First-principles data

## B2 MoW
PBEsol results
conventional cell volume: 31.02 Å³
number of formula units Z: 1

## SnAg4Ba2As3 (P-4m2)
PET-MAD-S 1.6 (machine-learned potential) results
conventional cell volume: 243.0 Å³
number of formula units Z: 1

## PtTe2 (P-3m1)
rev-vdW-DF2 results
unit cell volume: 77.91 Å³
number of atoms in the cell: 3

## Ru3Ta2 (Pnma)
r2SCAN results
unit cell volume: 307.8 Å³
number of formula units Z: 4

## CrNdB2S (P3m1)
PBE results
cell volume V: 66.40 Å³
number of formula units Z: 1

## SnTe5 (P2/m)
r²SCAN+rVV10 results
unit cell volume: 193.0 Å³
number of formula units Z: 1
volume per atom: 32.17 Å³

## NaHfPS (R3m)
HSE06 results
cell volume (hexagonal axes, Z = 3): 248.5 Å³

## cubic GeTe
B3LYP results
cell volume: 230.9 Å³
number of formula units Z: 4

## ScGe2InTe5 (P3m1)
optB88-vdW results
unit cell volume (9 atoms): 277.2 Å³

## In5N3P2 (R-3m)
r²SCAN+SOC results
unit cell volume (hexagonal axes): 469.6 Å³
number of atoms in the cell: 30

## RuEuB (P4/nmm)
r²SCAN+rVV10 results
unit cell volume: 122.0 Å³
number of formula units Z: 2

## K3Rb7Cl10 (Cm)
r²SCAN+rVV10 results
unit cell volume: 1507 Å³
number of formula units Z: 2
volume per atom: 37.68 Å³

## Zn2MgSSe2 (P3m1)
PET-OMat-S (machine-learned potential) results
volume of the conventional unit cell: 114.4 Å³
number of atoms in the cell: 6

## Cu3KSe2 (C2/m)
r2SCAN results
cell volume V: 471.4 Å³
number of atoms in the cell: 24

## NbHf3CN2 (Imm2)
PET-OMat-S (machine-learned potential) results
unit cell volume (14 atoms): 185.8 Å³

## YbSiF6 (R-3)
r2SCAN results
unit cell volume (hexagonal axes): 324.2 Å³
number of atoms in the cell: 24